DFT results

Formula  Space group  Theory  Conventional cell volume [Å³]  Number of formula units Z  Volume per atom [Å³]
Hg3ZnSeSTe2  Amm2  DFT-r2SCAN  475.4  2  29.71